rhombohedral AgAlS2 (R3m)
functional: r2SCAN meta-GGA
cell volume V (hexagonal axes): 220.7 Å³
number of formula units Z: 3

NiZn5 (P-62m)
functional: r2SCAN meta-GGA
unit-cell volume (6 atoms): 78.18 Å³

cubic Cs2NaCdF6 (Fm-3m)
functional: N12
unit cell volume: 715.0 Å³
number of atoms in the cell: 40

monoclinic BP4S3I3 (P21/m)
functional: r2SCAN+D4
cell volume V: 637.3 Å³
number of atoms in the cell: 22

FrLi3S2 (P-3m1)
functional: PET-MAD-S 1.6 (machine-learned potential)
remark: doubtful: it relaxed to a cell whose proportions differ from the given one's by over 8%
volume of the conventional unit cell (Z = 1): 200.5 Å³

orthorhombic Al3InNPAs2 (Pmm2)
functional: GFN1-xTB (tight binding)
cell volume (Z = 1): 159.0 Å³

rhombohedral RbSbTe2 (R-3m)
functional: r2SCAN+rVV10
unit cell volume (hexagonal axes, Z = 3): 442.1 Å³

YbB6 (Pm-3m)
functional: DFT (PBE)
cell volume V: 70.00 Å³
number of formula units Z: 1
volume per atom: 10.00 Å³

tetragonal PbSi4C5 (I-4)
functional: DFT-LDA
volume of the conventional unit cell: 223.2 Å³
number of formula units Z: 2
volume per atom: 11.16 Å³

tetragonal CSi3 (P-4m2)
functional: GFN1-xTB (tight binding)
cell volume V (Z = 1): 64.15 Å³

tetragonal ordered Na1.5Li0.5Se (P-4m2)
functional: DFT (PBEsol)
unit cell volume (6 atoms): 144.1 Å³

hexagonal YAuCd (P-62m)
functional: r2SCAN meta-GGA
volume of the conventional unit cell: 203.1 Å³
number of atoms in the cell: 9

cubic NbRhGe (F-43m)
functional: MS0
volume of the unit cell: 207.5 Å³
number of atoms in the cell: 12

rhombohedral ZrMoCN (R3m)
functional: r2SCAN meta-GGA
cell volume (hexagonal axes, Z = 3): 136.1 Å³

TiAl4 (I4/m)
functional: r2SCAN meta-GGA
cell volume V (Z = 2): 158.8 Å³

TiCu2Ga (F-43m)
functional: HISS
volume of the unit cell (Z = 4): 215.7 Å³